Simulation summary

According to r2SCAN, Cu2ZnSiSe4 [I-42m, No. 121] has a percent a-axis strain at 1% volumetric strain of 0.33 and a percent change in lattice parameter c per 1% change in volume of 0.33.
At the r2SCAN level, hexagonal Ta2N [P-31m, No. 162] shows a percent a-axis strain at 1% volumetric strain of 0.34 and a percent change in lattice parameter c per 1% change in volume of 0.31.
According to r2SCAN, La9Ru4In5 [I4/mmm, No. 139] has a percent a-axis strain at 1% volumetric strain of 0.39 and a percent change in lattice parameter c per 1% change in volume of 0.23.
At the r2SCAN level, Pr2Mn2O3Se2 [I4/mmm, No. 139] shows a percent a-axis strain at 1% volumetric strain of 0.18 and a percent change in lattice parameter c per 1% change in volume of 0.63.
At the r2SCAN+rVV10 level, ZnInGaTe2Se2 [C2, No. 5] shows a percent a-axis strain at 1% volumetric strain of 0.29, a percent change in lattice parameter b per 1% change in volume of 0.32 and a percent change in lattice parameter c per 1% change in volume of 0.35.
According to r2SCAN+rVV10, Cs2Te2 [Pbam, No. 55] has a percent a-axis strain at 1% volumetric strain of 0.41, a percent change in lattice parameter b per 1% change in volume of 0.32 and a percent change in lattice parameter c per 1% change in volume of 0.27.
At the r2SCAN level, CuS2 [Pnnm] shows a percent a-axis strain at 1% volumetric strain of 0.23, a percent change in lattice parameter b per 1% change in volume of 0.36 and a percent change in lattice parameter c per 1% change in volume of 0.42.
At the r2SCAN level, Gd2CBr [P63/mmc] shows a percent a-axis strain at 1% volumetric strain of 0.31 and a percent change in lattice parameter c per 1% change in volume of 0.39.